Simulation summary

Crystal	Symmetry	Functional	Result
CoPdGe2	P21	PET-OMat-S (machine-learned potential)	conventional cell volume 114.6 Å³; number of atoms in the cell 8
gamma-silver iodide	-	GGA-PBE	unit cell volume 290.7 Å³; number of atoms in the cell 8
rock-salt radium oxide	-	PET-MAD-S 1.6 (machine-learned potential)	unit cell volume 186.3 Å³; number of atoms in the cell 8; volume per atom 23.29 Å³
NaZnBN2	I-4m2	HSE	unit-cell volume (Z = 2) 119.9 Å³; volume per atom 11.99 Å³
LuMn2Ge2	I4/mmm	r²SCAN	unit-cell volume 172.5 Å³; number of atoms in the cell 10
InAuSb2	P-4m2	MACE-MPA-0 (machine-learned potential)	volume of the conventional unit cell 131.6 Å³; number of atoms in the cell 4
ordered Rb0.5Li0.5NaSe0.5S0.5	Imm2	HSE	cell volume V 643.7 Å³; number of atoms in the cell 24; volume per atom 26.82 Å³
Li2CdCl4	Cm	r2SCAN+rVV10	cell volume 304.1 Å³; number of formula units Z 2
triclinic CaGe2O5	-	r²SCAN	cell volume 181.7 Å³; number of formula units Z 2; volume per atom 11.36 Å³
cesium hexafluorobismuthate (CsBiF6)	R-3	r²SCAN	unit cell volume (hexagonal axes) 449.0 Å³; number of atoms in the cell 24; volume per atom 18.71 Å³
CuMn3I8	C2/m	r2SCAN+U+rVV10	volume of the unit cell (24 atoms) 789.4 Å³; volume per atom 32.89 Å³
GeHfO3	Pm-3m	GGA-PBEsol	unit cell volume 67.18 Å³; number of atoms in the cell 5
ZnHgTe2	Cm	Stillinger-Weber (force field)	cell volume V 742.1 Å³; number of formula units Z 6
ilmenite-type cadmium metastannate	-	r2SCAN+U	volume of the conventional unit cell (hexagonal axes) 390.0 Å³; number of atoms in the cell 30
Ti2PdPtGeSi	Pmm2	GGA-PBEsol	volume of the conventional unit cell (Z = 1) 102.0 Å³
KScTi2O6	Imm2	r²SCAN	conventional cell volume 222.1 Å³; number of formula units Z 2
Zn4HfSiO8	I-4	r²SCAN	conventional cell volume (Z = 2) 347.0 Å³
Ti2Al	P63/mmc	LAK	unit cell volume 101.4 Å³; number of atoms in the cell 6
IrPt3Ge2Si2	Pm	GGA-PBE	conventional cell volume (8 atoms) 126.8 Å³
Fe3Rh	Fm-3m	r²SCAN	unit cell volume (16 atoms) 201.4 Å³; volume per atom 12.59 Å³
Hf3Nb3Pt2	Pmm2	GGA-PBEsol	cell volume (Z = 1) 143.1 Å³
Nb2V2Cr6CoNi	P2/m	HSE	unit-cell volume (12 atoms) 150.2 Å³; volume per atom 12.52 Å³
ordered Ba2ZnAs1.5P0.5	Cm	GGA-PBEsol	unit-cell volume (20 atoms) 580.8 Å³
Sn3GeO8	Immm	GGA-PBE	unit-cell volume 285.6 Å³; number of formula units Z 2
Na2MoO2Se2	C2/c	r²SCAN	conventional cell volume 641.6 Å³; number of atoms in the cell 28
Sr4SnS5	I4/m	PET-MAD-S 1.6 (machine-learned potential)	volume of the conventional unit cell (Z = 2) 540.9 Å³
YAl2N3	Imm2	SCAN+rVV10	unit cell volume 149.3 Å³; number of atoms in the cell 12
Zr4AlC2P	P-6m2	HSE	unit cell volume (Z = 1) 131.5 Å³
Ba3Rh4In2	C2/m	r²SCAN	unit cell volume 469.4 Å³; number of atoms in the cell 18
Ta2MoGeSi5	Cm	GGA-PBEsol	volume of the unit cell (18 atoms) 257.3 Å³
CdCaAsCl	P-6m2	PBE+D4	volume of the conventional unit cell (Z = 1) 114.5 Å³
Cu9In11Se20	I-4	r2SCAN+rVV10	unit-cell volume 2001 Å³; number of formula units Z 2; volume per atom 25.01 Å³